crystal & symmetry & method & result & lab value \\
\hline
rock-salt SrS & - & rVV10 & calculated energy gap 2.42 eV & band gap = 4.3 eV (face-centred cubic) \\
Li$_3$CrU$_3$S$_8$ & R$\bar{3}$m, rhombohedral & r²SCAN & ΔE$_f$ -1.62 eV/atom & - \\